We ran PBEsol on zinc-blende ZnSe (space group F-43m) and found that its calculated smallest valence-to-conduction band gap at the same k-point is 1.241 eV. Experimentally, it has a band gap of 2.6 eV (300 K).

When RuIrAgMo (space group P3m1) is calculated with LDA, the volume is 14 Å3/atom.